{"compound": "titanium nickel silicide TiNi₄Si", "space_group": "Pmn2₁, orthorhombic", "method": "DFT (r2SCAN)", "magnetic moment [μB/formula unit]": 0.00}
{"compound": "InMoO3", "space_group": "P21/m", "method": "DFT (r2SCAN)", "net moment [μB/formula unit]": 0.00}
{"compound": "lead uranium oxide PbU₂O₇", "space_group": "R-3m, rhombohedral", "method": "DFT (r2SCAN)", "net magnetic moment [μB per formula unit]": 0.00}
{"compound": "thallium lead selenide Tl₂Pb₃Se₄", "space_group": "R-3m, rhombohedral", "method": "DFT (r2SCAN)", "net magnetic moment [μB per formula unit]": 0.00}
{"compound": "Sr-Ca-Al compound Sr₃Ca₂Al₆", "space_group": "P-6m2, hexagonal", "method": "DFT (r2SCAN)", "net moment [μB/formula unit]": 0.00}
{"compound": "Zr-Mn-Co-Rh compound ZrMnCoRh", "space_group": "F-43m, cubic", "method": "DFT (r2SCAN)", "net magnetic moment [μB/formula unit]": 5.13}
{"compound": "Fe-Cu compound FeCu₈", "space_group": "I4/mmm, tetragonal", "method": "HSE12", "remark": "not the ground state", "net magnetic moment [μB/formula unit]": 3.50}
{"compound": "sodium copper selenide NaCu₂Se₂", "space_group": "P4₂/m, tetragonal", "method": "r2SCAN+rVV10", "net moment [μB/formula unit]": 0.00}
{"compound": "Cs-Au-Sn compound Cs₂AuSn", "space_group": "P-42m, tetragonal", "method": "DFT (r2SCAN)", "magnetic moment per formula unit [μB]": 0.00}
{"compound": "MgSn2F6", "space_group": "Pmn21", "method": "DFT (r2SCAN)", "total magnetic moment per formula unit [μB]": 0.00}
{"compound": "CaPt17S36", "space_group": "P2/m", "method": "HSE06+D3", "net magnetic moment [μB/formula unit]": 0.00}
{"compound": "Dy2Ni2Hg", "space_group": "Cmmm", "method": "DFT (r2SCAN)", "remark": "4f moments left out", "total spin moment per formula unit [μB]": 0.00}
{"compound": "Cr-Rh-Pd compound CrRh₂Pd", "space_group": "P4/mmm, tetragonal", "method": "DFT (r2SCAN)", "net moment [μB/formula unit]": 0.00}
{"compound": "cesium rubidium gadolinium selenide CsRb₃Gd₄Se₈", "space_group": "R-3m, rhombohedral", "method": "DFT (PBEsol)", "remark": "another spin order may be lower", "total magnetic moment [μB per formula unit]": 28.0}
{"compound": "Cs6OBr4", "space_group": "R-3c", "method": "DFT (r2SCAN)", "magnetic moment [μB per formula unit]": 0.00}
{"compound": "RePbO₄Cl", "space_group": "Pmn2₁, orthorhombic", "method": "DFT (PBE)", "magnetic moment [μB/formula unit]": 0.00}
{"compound": "Ba-Pt-Ga compound Ba₂PtGa", "space_group": "R3m, rhombohedral", "method": "r2SCAN+rVV10", "total spin moment [μB/formula unit]": 0.77}
{"compound": "Co-Ni compound CoNi", "space_group": "P6₃/mmc, hexagonal", "method": "DFT (r2SCAN)", "magnetic moment per formula unit [μB]": 2.47}
{"compound": "indium fluoride In₂F₃", "space_group": "C2/m, monoclinic", "method": "DFT (r2SCAN)", "net magnetic moment [μB/formula unit]": 0.00}
{"compound": "manganese nickel germanide Mn₂NiGe", "space_group": "I-4m2, tetragonal", "method": "DFT (r2SCAN)", "net moment [μB/formula unit]": 0.21}
{"compound": "rubidium scandium plutonium sulfide Rb₄ScPu₃S₈", "space_group": "R-3m, rhombohedral", "method": "r2SCAN+rVV10", "total spin moment per formula unit [μB]": 15.00}
{"compound": "MnFe3Si4", "space_group": "R3", "method": "TM", "magnetic moment per formula unit [μB]": 0.99}
{"compound": "Sc-Ni-Zn-Bi compound ScNiZn₃Bi₄", "space_group": "P2₁/m, monoclinic", "method": "r2SCAN+rVV10", "net moment [μB/formula unit]": 0.00}
{"compound": "strontium cobalt iridium oxide SrCo₃Ir₄O₁₂", "space_group": "Im-3, cubic", "method": "DFT (r2SCAN)", "remark": "another spin order may be lower", "magnetic moment [μB per formula unit]": 5.0}